We ran DFT (r2SCAN) on AgGaGeSiAs4 (space group I-4) and found that its ρ is 5.24 g/cm^3, its decomposition energy ΔEd (compound minus competing phases) is 61 meV atom⁻¹ and its E_coh per atom is 3.33 eV per atom. We ran DFT (r2SCAN) on Sc2MgTiB4N2 (space group P2/m) and found that its ρ is 3.87 g/cm^3, its decomposition energy ΔEd (compound minus competing phases) is 77 meV atom⁻¹, its E_coh per atom is 6.08 eV per atom and its electronic density of states at the Fermi level N(EF) is 0.20 per eV per atom. We ran r2SCAN+rVV10 on 1T-NbSe₂ (space group P3̄m1, trigonal) and found that its average interband contribution to Im(ε) in the 800–2500 nm range is 15. We ran HSE06 with spin–orbit coupling on conduction-band electrons in Ge₃Sb₄O₁₂ (space group I4̄3d, cubic) and found that its peak τ-scaled power factor σS²/τ at 300 K is 21 ×10¹⁰ W/(m K² s), its peak τ-scaled power factor σS²/τ at 600 K is 30 ×10¹⁰ W/(m K² s) and its peak τ-scaled power factor σS²/τ at 900 K is 33 ×10¹⁰ W/(m K² s). We ran DFT (r2SCAN) on intermetallic Nb₅V₅Pd₂ (space group Pmmm, orthorhombic) ((1,1) superlattice) and found that its ρ is 8.235 g/cm^3, its mean nearest-neighbour distance is 2.681 Å, its lattice parameter a is 4.428 Å, its b-axis length is 4.513 Å, its unit cell dimension c is 9.404 Å and its average distance d_avg from V to the 8 nearest atoms is 2.722 Å. We ran DFT (r2SCAN) on NaP₂ (sodium phosphide) (space group C2/m, monoclinic) (600 K) and found that its v_median of heat carriers along the axis of largest κ is 2.7 km/s and its median heat-carrier lifetime in the most thermally conductive direction is 0.88 ps. We ran DFT (r2SCAN) on PdTe (palladium telluride) (space group Imm2, orthorhombic) and found that its density of states at the Fermi level is 0.55 per eV per atom. When Y3C2 (space group P-3m1) is calculated with r2SCAN+rVV10, the E_coh per atom is 6.12 eV per atom and the ρ is 4.60 g/cm^3. When intermetallic Sr₂Cu₆GaAl (space group R3̄m, rhombohedral) is calculated with DFT (r2SCAN), the reflectivity at 450 nm is 53 %, the reflectivity at 550 nm is 69 %, the reflectivity at 633 nm is 72 % and the reflectivity at 650 nm is 72 %. When intermetallic Pd₂Au₃Sn₂ (space group C2/m, monoclinic) is calculated with DFT (r2SCAN), the CIELAB lightness L* is 84, the a* is 1, the CIELAB b* is 9 and the CIELAB chroma C* is 9. When Ca₅Ni₂As (calcium nickel arsenide) (space group I4/mcm, tetragonal) is calculated with DFT (r2SCAN), the bulk modulus is 41 GPa. We ran DFT (r2SCAN) on PdCu2Au6 (space group C2/m) and found that its imaginary dielectric function ε2 (interband only) at 0.5 eV is 56, its imaginary dielectric function ε2 (interband only) at 0.75 eV is 24, its imaginary dielectric function ε2 (interband only) at 1 eV is 11, its imaginary dielectric function ε2 (interband only) at 1.25 eV is 8.5, its imaginary dielectric function ε2 (interband only) at 1.5 eV is 9.5 and its imaginary dielectric function ε2 (interband only) at 2 eV is 11.